compound	space group	functional	remark	zone-centre longitudinal optic mode frequency [1/cm]
TbPO4	I41/amd	HSE06	the highest of several in any direction	1200